crystal, symmetry, system, theory, remark, result
zinc silicate phase III, -, Eu replacing Zn, r2SCAN with HSE06 band edges, -, emission bandwidth at 300 K for hole capture by a center of charge 0 0.53 eV
Sr2DyNbO6, P21/c, Zr replacing Dy, r2SCAN with HSE06 band edges, further charges may be stable, emission bandwidth at 300 K for hole capture by a center of charge 0 0.60 eV
Rb2Cd(SeO3)2, R-3m, F replacing O, r2SCAN with HSE06 band edges, -, "spectral width of the emission at T = 300 K (e⁻ capture, initial q = +1) 0.87 eV"
K4Er3ScO8, R-3m, "vacant O site, Wyckoff site 18h, x = 0.16, y = 0.84, z = 0.56", r2SCAN with HSE06 band edges, further charges may be stable, "spectral width of the emission at T = 300 K (e⁻ capture, initial q = +2) 0.59 eV"